Computed values

Zn3CdAl4As4O4 (space group P1) by PBEsol → unit cell volume 269.1 Å³, number of atoms in the cell 16
Sc₂SbTe (space group R3̄m) by PBEsol → unit cell volume (hexagonal axes, Z = 3) 294.7 Å³, volume per atom 24.56 Å³
HfWN₂ (space group P6̄) by SevenNet-l3i5 (machine-learned potential) → unit cell volume (Z = 3) 141.8 Å³
Zr₂PtPdGa₂ (space group P6̄m2) by PBEsol → cell volume (Z = 1) 100.1 Å³
Ba2WMoO8 (space group I-4) by r2SCAN → unit cell volume 403.4 Å³, number of atoms in the cell 24
InGaAlP₃ (space group Imm2) by PBE+D3(BJ) → volume of the conventional unit cell 263.9 Å³, number of formula units Z 2
Ta2MoC3 (space group I4/mmm) by PET-OMat-S (machine-learned potential) → unit cell volume 131.7 Å³, number of atoms in the cell 12
tetragonal sodium tantalum oxide by r2SCAN → volume of the unit cell (10 atoms) 118.8 Å³